Ga2Se2Te (space group Immm, No. 71) was studied in HISS, where its cell volume V (10 atoms) equals 247.6 Å³.
Within SCAN, NiSi (space group Pmmn, No. 59) is found to have a cell volume V of 44.79 Å³ and a number of formula units Z of 2.
Within DFT (LDA), Ga2Al3P5 (space group Cm, No. 8) is found to have a cell volume V of 401.8 Å³ and a number of formula units Z of 2.
Within DFT-r2SCAN, K3TaS4 (space group I-43m, No. 217) is found to have a cell volume V (Z = 2) of 466.7 Å³.
Within DFT-r2SCAN, Sc12Ni5Al (space group Immm, No. 71) is found to have a cell volume V of 699.8 Å³ and a number of formula units Z of 2.
Rb2LiHoF6 (space group Fm-3m, No. 225) was studied in DFT-PBEsol, where its cell volume V equals 615.9 Å³ and its number of atoms in the cell equals 40.
Within r²SCAN+rVV10, NaCu4As (space group Cmcm, No. 63) is found to have a cell volume V of 359.3 Å³, a number of formula units Z of 4 and a volume per atom of 14.97 Å³.
Ba2Rh3In (space group R-3m) was studied in DFT-r2SCAN, where its cell volume V (hexagonal axes) equals 396.0 Å³ and its number of atoms in the cell equals 18.